{"formula": "RuO2 (ruthenium(IV) oxide)", "sg": "I4_1/amd, No. 141", "xc": "PBEsol", "conventional cell volume (Z = 4) [Å³]": 141.9}
{"formula": "Rh3Co2", "sg": "I4/mmm, No. 139", "xc": "PBEsol", "unit cell volume (10 atoms) [Å³]": 123.5}
{"formula": "NbV3O10", "sg": "Pm, No. 6", "xc": "PBEsol", "remark": "doubtful: it relaxed to a cell whose proportions differ from the given one's by over 8%", "unit cell volume [Å³]": 204.7, "number of atoms in the cell": 14}
{"formula": "Sr3Pd2P3", "sg": "Cmcm, No. 63", "xc": "r2SCAN", "conventional cell volume [Å³]": 727.7, "number of atoms in the cell": 32, "volume per atom [Å³]": 22.74}
{"formula": "InGaB2P3Sb", "sg": "Cm", "xc": "HSEsol", "cell volume V [Å³]": 285.3, "number of formula units Z": 2}
{"formula": "Ti4FeZn", "sg": "P4/mmm, No. 123", "xc": "PBEsol", "unit cell volume (6 atoms) [Å³]": 88.06, "volume per atom [Å³]": 14.68}
{"formula": "Pt4NiAu", "sg": "P4/mmm, No. 123", "xc": "HSE06", "remark": "doubtful", "unit cell volume [Å³]": 89.97, "number of atoms in the cell": 6, "volume per atom [Å³]": 14.99}
{"formula": "LaCoGe3", "sg": "I4mm, No. 107", "xc": "PBEsol", "unit cell volume [Å³]": 181.1, "number of formula units Z": 2}